Simulation summary

| crystal | space group | functional | remark | computed band gap Eg [eV] |
|---|---|---|---|---|
| SnRuScLi | F-43m | DFT-PBE | - | 0.00 |
| ErCuHg2 | F-43m | DFT-PBEsol | 4f levels left out | 0.00 |
| RbGeI₃ | Cc | hybrid DFT (HSE06) | - | 2.58 |
| TiKS₂ | P-3m1 | DFT (r2SCAN) | - | 0.00 |